Computed values

We ran r2SCAN+rVV10 on Ca2GeSe4 (Pnma, #62) and found that its CBM effective mass is 1.00 m₀.